| compound | symmetry | theory | remark | result |
|---|---|---|---|---|
| SrCa$_2$P$_2$ | P$\bar{3}$m1, No. 164 | PET-OMAD-S (machine-learned potential) | - | lowest zone-center optical phonon frequency (negative if imaginary) 109.7 cm-1; orientation-averaged linear thermal expansion coefficient α$_L$(300 K) 14.05 ppm/K; Grüneisen γ(300 K) 1.170; heat capacity at constant pressure (300 K) 118.70 J/(mol K); entropy at 298.15 K 165.00 J/(mol K) |
| BaCo$_2$Si | Pmmn, No. 59 | PBEsol+DMFT | - | electronic specific heat coefficient 57.52 mJ/(mol K²) |
| TaNb$_2$Ir$_3$ | P4/mmm, No. 123 | r2SCAN | - | hull distance 14 meV/atom; crystal binding energy relative to isolated atoms 7.64 eV per atom; total density of states (TDOS) at E$_F$ 0.73 per eV per atom; bare electronic specific heat coefficient γ 10.38 mJ/(mol K²); volumetric mass density 16.48 g/cm³; spin-orbit-corrected formation energy per atom -0.609 eV per atom |
| Hf$_{30}$La$_{1.7}$Ta$_{1.7}$O$_{66.7}$ glass | - | r²SCAN+rVV10 | a learned potential made the glass | phonon contribution to the entropy at 300 K 2.49 k_B per atom; zero-point energy (ZPE) 67.0 meV/atom |
| TiRu5Ga4 | P4/mmm | r2SCAN | - | hull distance 40 meV/atom; crystal binding energy relative to isolated atoms 5.21 eV per atom; total density of states (TDOS) at E$_F$ 0.72 per eV per atom; bare electronic specific heat coefficient γ 16.9 mJ/(mol K²); volumetric mass density 10.11 g/cm³ |
| Ba$_8$Pd$_2$Ag | C2/m, No. 12 | r2SCAN | - | hull distance 59 meV/atom; crystal binding energy relative to isolated atoms 2.74 eV per atom; total density of states (TDOS) at E$_F$ 0.66 per eV per atom; bare electronic specific heat coefficient γ 17.3 mJ/(mol K²); volumetric mass density 4.18 g/cm³ |
| Sr$_2$YZrO$_6$ | P2$_1$/c, No. 14 | r2SCAN | - | hull distance 108 meV/atom; crystal binding energy relative to isolated atoms 6.32 eV per atom; total density of states (TDOS) at E$_F$ 0.66 per eV per atom; bare electronic specific heat coefficient γ 15.4 mJ/(mol K²); volumetric mass density 5.06 g/cm³ |
| LiRhPtGa | F-43m | r2SCAN | - | hull distance 0.0 meV/atom; crystal binding energy relative to isolated atoms 4.62 eV per atom; total density of states (TDOS) at E$_F$ 0.27 per eV per atom; bare electronic specific heat coefficient γ 2.52 mJ/(mol K²); volumetric mass density 11.94 g/cm³; spin-orbit-corrected formation energy per atom -0.719 eV per atom |
| Pd$_2$NiSi$_2$ | P3m1, No. 156 | PBEsol+DMFT | - | electronic specific heat coefficient 8.905 mJ/(mol K²) |
| Rh$_2$CuSi | Fm$\bar{3}$m, No. 225 | r2SCAN | - | hull distance 0.0 meV/atom; crystal binding energy relative to isolated atoms 5.44 eV per atom; total density of states (TDOS) at E$_F$ 0.34 per eV per atom; bare electronic specific heat coefficient γ 3.24 mJ/(mol K²); volumetric mass density 9.92 g/cm³ |
| Th$_2$RhB$_{10}$ | Pbam, No. 55 | r2SCAN | - | hull distance 0.0 meV/atom; crystal binding energy relative to isolated atoms 6.75 eV per atom; total density of states (TDOS) at E$_F$ 0.18 per eV per atom; bare electronic specific heat coefficient γ 5.3 mJ/(mol K²); volumetric mass density 8.17 g/cm³; spin-orbit-corrected formation energy per atom -0.654 eV per atom |
| KAgNpS$_3$ | Cmcm, No. 63 | r2SCAN | - | constant-volume heat capacity at 50 K 52.8 J/(mol K); constant-volume heat capacity at 100 K 97.8 J/(mol K); constant-volume heat capacity at 200 K 131.4 J/(mol K); constant-volume heat capacity at 298 K 141.0 J/(mol K); constant-volume heat capacity at 600 K 147.6 J/(mol K); constant-volume heat capacity at 1000 K 148.8 J/(mol K) |
| Nd$_2$BiN | P4/nmm, No. 129 | r²SCAN+rVV10 | 4f levels left out | hull distance 10 meV/atom; total density of states (TDOS) at E$_F$ 0.12 per eV per atom; bare electronic specific heat coefficient γ 1.12 mJ/(mol K²); volumetric mass density 8.21 g/cm³; spin-orbit-corrected formation energy per atom -1.416 eV per atom |
| K$_2$Sn$_2$Se$_3$ | P2$_1$3, No. 198 | r²SCAN, quasi-harmonic to first order, at constant pressure, with the electrons' part, if any | - | r2SCAN isobaric heat capacity at 300 K 175.7 J/(mol K) |
| Ca2Au7Sn2 | C2/m | r2SCAN | - | hull distance 44 meV/atom; crystal binding energy relative to isolated atoms 3.60 eV per atom; total density of states (TDOS) at E$_F$ 0.41 per eV per atom; bare electronic specific heat coefficient γ 10.7 mJ/(mol K²); volumetric mass density 11.92 g/cm³; spin-orbit-corrected formation energy per atom -0.457 eV per atom |
| luzonite-type Ga$_{0.75}$Al$_{0.25}$As | - | r2SCAN | - | V(300 K) 22.95 Å³ per atom; density ρ at T = 300 K 4.85 g/cm³; static-lattice bulk modulus 73 GPa; volumetric elastic modulus at 0 K 72 GPa; volumetric elastic modulus at 300 K 71 GPa; Cp at 300 K 46.0 J/(mol K) |